DFT results

compound; symmetry; theory; conventional cell volume [Å³]; number of atoms in the cell
Bi4 Sr3 Zn2; C2/m; r2SCAN+rVV10; 562.1; 18